- Cs₂AgInBr₃Cl₃ (space group Cmcm): DFT-PBEsol unit-cell volume 1221 Å³, number of atoms in the cell 40